Computed values

Crystal & Symmetry & Method & Net moment [μB/formula unit] \\
\hline
Cs$_4$Li$_3$MgSbTe$_3$ & P4/nmm & HSE06+D3 & 0.00 \\